Calculated properties

Compound  Space group  Theory  Result
NbN  Fm-3m  DFT-PBEsol  volume of the conventional unit cell 85.90 Å³; number of formula units Z 4; volume per atom 10.74 Å³
Lu3N2  R-3m  HISS  volume of the conventional unit cell (hexagonal axes, Z = 3) 250.8 Å³
CaHe2ZrF6  Fm-3m  DFT-PBEsol  volume of the conventional unit cell 619.2 Å³; number of atoms in the cell 40
monoclinic Au8 Ga2 Mg1  C2/m  PET-OMat-S (machine-learned potential)  volume of the conventional unit cell (Z = 2) 389.9 Å³
orthorhombic Pt4 Y2 Zn3  Cmce  DFT (r2SCAN)  volume of the conventional unit cell 631.4 Å³; number of atoms in the cell 36; volume per atom 17.54 Å³
Pd7Ga2O10  P2/m  DFT (r2SCAN)  volume of the conventional unit cell 455.2 Å³; number of atoms in the cell 38
tetragonal zinc indium selenide (ZnIn2Se4)  P-42m  PET-OMAD-S (machine-learned potential)  volume of the conventional unit cell (Z = 1) 186.0 Å³; volume per atom 26.57 Å³
orthorhombic Al1 Cu1  Cmmm  HISS  volume of the conventional unit cell (12 atoms) 180.8 Å³
tetragonal Bi1 Y1 Zr1  P4/nmm  DFT-PBE  volume of the conventional unit cell (Z = 2) 160.9 Å³
orthorhombic Ge4 Hf1 Nb4 Ti2 Zr1  Amm2  DFT-PBEsol  volume of the conventional unit cell 414.9 Å³; number of atoms in the cell 24
PdBiSe  P213  optB88-vdW  volume of the conventional unit cell 288.4 Å³; number of atoms in the cell 12
monoclinic B4 Hf1 Mo1 Nb2  C2/m  DFT-PBEsol  volume of the conventional unit cell (Z = 2) 192.5 Å³; volume per atom 12.03 Å³
orthorhombic trilithium tantalate (Li3TaO4)  Pmn2_1  hybrid DFT (HSE06)  volume of the conventional unit cell (16 atoms) 180.6 Å³
rhombohedral Ni5 O12 Ti3  R-3  r2SCAN+U  volume of the conventional unit cell (hexagonal axes) 1186 Å³; number of atoms in the cell 120
tetragonal Fe1 Pt1  P4/mmm  DFT-PBEsol  volume of the conventional unit cell 79.16 Å³; number of formula units Z 3; volume per atom 13.19 Å³
CaF2-type cobalt disilicide  -  GFN1-xTB (tight binding)  volume of the conventional unit cell 164.2 Å³; number of atoms in the cell 12; volume per atom 13.68 Å³